Calculated properties

compound & space group & method & remark & result \\
\hline
intermetallic MgNi$_2$Al & P6$_3$/mmc & HSEsol & - & unit-cell volume (8 atoms) 107.9 Å³; volume per atom 13.49 Å³ \\
intermetallic VRhPt & Cmcm & r²SCAN & - & unit cell volume (Z = 4) 166.6 Å³; volume per atom 13.88 Å³ \\
B$_2$GaSb$_3$ & Imm2 & MS-PBEl & - & unit cell volume (Z = 2) 257.5 Å³; volume per atom 21.46 Å³ \\
Cu5Bi & C2/m & PET-MAD-S 1.6 (machine-learned potential) & - & volume of the conventional unit cell 172.8 Å³; number of atoms in the cell 12 \\
Al$_2$Ga$_2$NP$_3$ & R3m & GFN1-xTB (tight binding) & - & cell volume V (hexagonal axes, 24 atoms) 475.7 Å³ \\
CaV3O8 & P21/m & SevenNet-0 (machine-learned potential) & - & unit-cell volume (Z = 2) 315.0 Å³; volume per atom 13.12 Å³ \\
ReSTe & F-43m & PET-MAD-S 1.6 (machine-learned potential) & - & volume of the unit cell (48 atoms) 1023 Å³ \\
sodium iron oxide (NaFeO$_2$) & C2/m & PET-OMat-S (machine-learned potential) & doubtful & volume of the unit cell 87.81 Å³; number of formula units Z 2 \\
ThCr2Si2-type Co$_2$NpSi$_2$ & - & DFT-LDA & not the ground state & volume of the unit cell (10 atoms) 137.2 Å³ \\
LaNiSn & P213 & r²SCAN & - & unit cell volume (Z = 4) 292.7 Å³ \\
nickel aluminum zirconium nitride (NiAl$_2$ZrN$_4$) & P3m1 & r²SCAN & - & cell volume (8 atoms) 89.12 Å³; volume per atom 11.14 Å³ \\
cesium calcium hydride (Cs$_2$CaH$_4$) & I4/mmm & r²SCAN & - & unit cell volume 327.2 Å³; number of formula units Z 2 \\